Calculated properties

LiCaYBr6 in P-31c, Zr on Y's site by hybrid DFT (HSE06) -> (0/+) thermodynamic transition level above the valence band edge 2.98 eV, (0/+) thermodynamic transition level below the conduction band edge 2.23 eV, (−/0) thermodynamic transition level above the valence band edge 4.43 eV, (−/0) thermodynamic transition level below the conduction band edge 0.79 eV
orthorhombic ScPd$_{2}$Ge in Cmcm by DFT (r2SCAN) -> ρλ figure of merit along the worst transport axis 35.0 ×10⁻¹⁶ Ω m²
monoclinic Na$_{2}$Ca$_{4}$ZrNbSi$_{4}$O$_{17}$F in P2$_{1}$ by DFT (r2SCAN) -> shear modulus G 60.6 GPa, E-modulus 153 GPa, Poisson's ratio σ 0.26, theoretical density 3.44 g/cm^3, bulk modulus B 106 GPa, universal anisotropy 0.16
trigonal manganous ferrocyanide in P-31m by DFT (r2SCAN) -> carbon electric field gradient (V$_{zz}$) -6.69 ×10²¹ V/m², electric field gradient asymmetry η at the carbon nucleus 0.16, nitrogen electric field gradient (V$_{zz}$) -4.60 ×10²¹ V/m², electric field gradient asymmetry η at the nitrogen nucleus 0.02, abs(C$_{Q}$) for N 2.27 MHz, highest nuclear quadrupole resonance frequency of nitrogen 1.71 MHz